DFT results

Co2NbTa2 in P4/mbm, #127
functional: DFT (PBE)
unit-cell volume: 151.8 Å³
number of formula units Z: 2
volume per atom: 15.18 Å³

NbHf3CN3 in P4/mmm, #123
functional: DFT (LDA)
unit cell volume: 89.16 Å³
number of atoms in the cell: 8
volume per atom: 11.14 Å³

Cu2Co15Lu2 in C2/m, #12
functional: DFT (r2SCAN)
unit cell volume: 473.1 Å³
number of atoms in the cell: 38
volume per atom: 12.45 Å³

RuVW4 in P4/mmm, #123
functional: DFT (r2SCAN)
cell volume V: 90.78 Å³
number of formula units Z: 1

Al2AcLa2N3 in I4/mmm, #139
functional: DFT (r2SCAN)
unit-cell volume: 303.8 Å³
number of atoms in the cell: 16

AlFeY in Amm2, #38
functional: DFT (r2SCAN)
cell volume (24 atoms): 445.7 Å³
volume per atom: 18.57 Å³

Ti7ZrBa16Se32 in Cm, #8
functional: HSEsol
cell volume V: 3440 Å³
number of formula units Z: 2

Sn2Si5 in C2/m, #12
functional: DFT (r2SCAN)
volume of the conventional unit cell (28 atoms): 669.0 Å³
volume per atom: 23.89 Å³

TiMnS4 in P21/c
functional: DFT (PBEsol)
unit-cell volume: 186.8 Å³
number of atoms in the cell: 12

KAcZn2H8 in P-3
functional: DFT (r2SCAN)
volume of the unit cell (12 atoms): 180.4 Å³

AlGaLi2Se4 in I-42m, #121
functional: DFT (r2SCAN)
unit cell volume (16 atoms): 367.2 Å³

Er2Ba3P4S16 in Pbcn, #60
functional: revPBE+D3
unit cell volume: 2366 Å³
number of atoms in the cell: 100
volume per atom: 23.66 Å³

SnBe2SiAs4 in I-4, #82
functional: hybrid DFT (HSE06)
cell volume: 327.1 Å³
number of atoms in the cell: 16
volume per atom: 20.45 Å³

Co2Lu4Mg3 in P2/m, #10
functional: PET-OMat-S (machine-learned potential)
unit cell volume (Z = 1): 203.7 Å³

CdHg2Te3 in P3m1, #156
functional: Stillinger-Weber (force field)
unit cell volume (6 atoms): 202.8 Å³

rhombohedral Bi2Se3 in R-3m, #166
functional: MS2
unit-cell volume (hexagonal axes, Z = 3): 444.0 Å³